Computed values

BEEF-vdW predicts that monoclinic ZrHfTl2S4Cl2 (space group Pm) has a volume of the conventional unit cell of 279.5 Å³ and a number of formula units Z of 1.

r²SCAN gives tetragonal bismuth niobate (space group I4_1/amd) a unit-cell volume (Z = 4) of 376.1 Å³.

GGA-PBE gives monoclinic BaB2O3F2 (space group P2_1) a cell volume V (Z = 2) of 181.0 Å³.

r2SCAN+rVV10 gives Ag15InSn7TcSe8S16 (space group P1) a conventional cell volume of 1193 Å³, a number of atoms in the cell of 48 and a volume per atom of 24.85 Å³.

r²SCAN predicts that tetragonal Zn3Ni4Mg (space group I4/mmm) has a volume of the conventional unit cell of 191.0 Å³ and a number of atoms in the cell of 16.

r²SCAN predicts that orthorhombic HfGa2O5 (space group Pbam) has a volume of the conventional unit cell of 331.5 Å³ and a number of atoms in the cell of 32.

GGA-PBEsol gives monoclinic ZnHg2Be (space group P2_1) a volume of the unit cell (8 atoms) of 141.2 Å³.

PET-OMAD-S (machine-learned potential) gives rhombohedral Ge3Si11 (space group R3m) a unit cell volume (hexagonal axes, Z = 3) of 861.7 Å³.